Computed values

LiNiN (P-6m2) by DFT (r2SCAN) => energy of cohesion 3.75 eV/atom
CuNi3O4 (I4/mmm, tetragonal) by DFT (r2SCAN) => energy of cohesion 4.63 eV/atom
SbB4As3O16 (P-4, tetragonal) by r2SCAN+rVV10 => energy of cohesion 5.29 eV/atom
MoSn5Se2 (P-3m1) by r2SCAN+rVV10 => energy of cohesion 3.78 eV/atom, density of states at the Fermi level 0.336 per eV per atom